Calculated properties

| formula | space group | functional | unit cell volume [Å³] | number of formula units Z |
|---|---|---|---|---|
| orthorhombic AlFe4Hf4In3Ir2Rh2 | Fmm2, orthorhombic | HSE12 | 991.9 | 4 |